DFT results

ScTi2O4 (scandium titanium oxide) [Cmmm] was studied in GGA-PBEsol, where its total moment μ_tot equals 0.00 μB per formula unit.